First-principles data

When YTiAs (space group No. 139) is calculated with DFT (r2SCAN), the ρλ product along the least favorable axis is 41.6 ×10⁻¹⁶ Ω m². We ran DFT (r2SCAN) on V$_{2}$Fe$_{3}$Rh$_{3}$ (space group No. 47) and found that its ρλ product along the least favorable axis is 13.5 ×10⁻¹⁶ Ω m² and its spin polarization of the current is -31 %.